DFT results

Q: What does r²SCAN give for HgYAuGa in F-43m (on the lattice of MgYAuGa)?
A: The calculated band gap is 0.00 eV.

Q: What does r²SCAN give for Zr2N2S in P63/mmc (at 300 K)?
A: The lattice thermal conductivity within one 100 nm grain (a) is 14 W/(m K), the lattice thermal conductivity within one 100 nm grain (b) is 14 W/(m K) and the lattice thermal conductivity within one 100 nm grain (c) is 6.0 W/(m K).

Task: estimate the HSE06 result for the MgGaVO4(101) surface in Imma, No. 74 (top layer a half layer of O, then Ga, from the bulk band edges).
Answer: surface electron affinity 3.83 eV

Task: estimate the DD-RSH-CAM result for Hf(Zn) in ZnSe.
Answer: transition level above valence band (+2/+1) 2.05 eV and transition level below conduction band (+2/+1) 1.00 eV

Q: What does r²SCAN give for Ta3MnRu2 in Cmmm, No. 65?
A: The plasma frequency is 3.90 eV, the rms Fermi velocity is 3.50 ×10⁵ m/s, the resistivity times mean free path is 12.7 ×10⁻¹⁶ Ω m², the lowest plasma frequency is 3.57 eV, the highest plasma frequency is 4.16 eV and the resistivity times mean free path along best axis is 10.7 ×10⁻¹⁶ Ω m².

Task: estimate the HSE06 result for ScPS in Pnma.
Answer: calculated band gap 0.06 eV

Q: What does GW (G0W0@HSE06) give for Hg4TeS3 in Pmn2_1, No. 31?
A: The calculated band gap is 0.32 eV.

Q: What does r²SCAN give for Ni5RhCu2 in Immm, No. 71?
A: The volume is 11.2 Å³/atom.